tetragonal YScV2O8 (#119) | r²SCAN | κL along a at 300 K (BTE, r2SCAN): 2.70 W m-1 K-1 | BTE-calculated b-direction phonon thermal conductivity κph at 300 K in r2SCAN: 2.70 W m-1 K-1 | lattice thermal conductivity along the c axis at 300 K (BTE, r2SCAN): 3.13 W m-1 K-1 | phonon mean free path at which the normalized cumulative κL reaches 0.5 (BTE with r2SCAN, T = 300 K): 4.8 nm | isotopically pure average lattice thermal conductivity at 300 K (r2SCAN, BTE): 2.85 W m-1 K-1 | four-phonon (4ph) share of scattering among the phonons responsible for heat transport at 300 K from the Peierls–Boltzmann equation in r2SCAN: 16.0 %
gamma-brass Au5Cd8 | r²SCAN | ωp: 5.26 eV | root mean square (RMS) electron velocity on the Fermi surface: 11.3 ×10⁵ m/s | ρ0 × λ: 20.8 ×10⁻¹⁶ Ω m²